{"formula": "montebrasite (LiAl(PO4)(OH))", "xc": "RPBE", "cell volume (Z = 2) [Å³]": 172.4}
{"formula": "monoclinic Ba2YAg5S6", "sg": "C2/m", "xc": "GGA-PBEsol", "cell volume [Å³]": 619.3, "number of atoms in the cell": 28}
{"formula": "In2Sc3P4N", "sg": "Cm", "xc": "r2SCAN+D3(BJ)", "cell volume [Å³]": 369.2, "number of formula units Z": 2}
{"formula": "InSbO3", "sg": "R-3", "xc": "r2SCAN+rVV10", "cell volume (hexagonal axes, Z = 18) [Å³]": 1440}